Simulation summary

| Formula | Space group | Theory | Result |
|---|---|---|---|
| Li₆OsN₄ | No. 137 | r²SCAN | V_zz(N) 3.11 ×10²¹ V/m²; asymmetry parameter η of the N EFG tensor 0.27; absolute value of eQV_zz/h at the nitrogen nucleus 1.54 MHz; highest NQR transition frequency for N 1.26 MHz |
| lanthanum platinum borocarbide | No. 139 | r²SCAN | V_zz(La) 4.60 ×10²¹ V/m²; asymmetry parameter η of the La EFG tensor 0.00; absolute value of eQV_zz/h at the lanthanum nucleus 22.9 MHz; highest NQR transition frequency for La 4.91 MHz; asymmetry parameter η of the B EFG tensor 0.00 |